With self-consistent phonons (a learned potential corrected by r²SCAN, on DFT's structure as the potential relaxed it when warm), we obtain for AgI2Li in P4/mmm, No. 123 (temperature: 300) a SCPH phonon entropy S_ph(300 K) from an ML potential with an r²SCAN correction of 200.4 J/(mol K) and a minimum T with no imaginary phonon modes (SCPH + r²SCAN-corrected MLIP) of 0.0 K.

With self-consistent phonons (a learned potential corrected by r²SCAN, on DFT's structure as the potential relaxed it when warm), we obtain for Ir3Sb2Ta3Zn in Imm2, No. 44 (temperature: 300) a SCPH phonon entropy S_ph(300 K) from an ML potential with an r²SCAN correction of 309.6 J/(mol K), a minimum T with no imaginary phonon modes (SCPH + r²SCAN-corrected MLIP) of 0.0 K and a SCPH anharmonicity σ at T = 300 K excluding zero-point fluctuations (interatomic potential corrected to the r2SCAN level) of 0.13.

With self-consistent phonons (a learned potential corrected by r²SCAN, on DFT's structure as the potential relaxed it when warm), we obtain for As4Ba3CuTa in Pmc2_1, No. 26 (temperature: 300) a SCPH phonon entropy S_ph(300 K) from an ML potential with an r²SCAN correction of 391.5 J/(mol K) and a SCPH anharmonicity σ at T = 300 K excluding zero-point fluctuations (interatomic potential corrected to the r2SCAN level) of 0.24.

With self-consistent phonons (a learned potential corrected by r²SCAN, on DFT's structure as the potential relaxed it when warm), we obtain for ZnMoN2 in P63/mmc (temperature: 300) a SCPH phonon entropy S_ph(300 K) from an ML potential with an r²SCAN correction of 70.8 J/(mol K) and a minimum T with no imaginary phonon modes (SCPH + r²SCAN-corrected MLIP) of 0.0 K.

With self-consistent phonons (a learned potential corrected by r²SCAN, on DFT's structure as the potential relaxed it when warm), we obtain for Ba2GaO6Ta in Fm-3m, No. 225 (temperature: 300) a SCPH phonon entropy S_ph(300 K) from an ML potential with an r²SCAN correction of 222 J/(mol K) and a minimum T with no imaginary phonon modes (SCPH + r²SCAN-corrected MLIP) of 0.0 K.

With self-consistent phonons (a learned potential corrected by r²SCAN+rVV10, on DFT's structure as the potential relaxed it when warm), we obtain for InKTe2 in I4/mcm, No. 140 (temperature: 300) a SCPH phonon entropy S_ph(300 K) from an ML potential with an r²SCAN correction of 185.2 J/(mol K) and a minimum T with no imaginary phonon modes (SCPH + r²SCAN-corrected MLIP) of 0.0 K.